| crystal | symmetry | theory | reaction exothermicity with solid nickel [eV per Ni atom] | mass of Ni taken up in step 1 relative to initial sample mass [%] |
|---|---|---|---|---|
| HfSi2O6 | C2/c | DFT (r2SCAN) | 0.00 | 0.0 |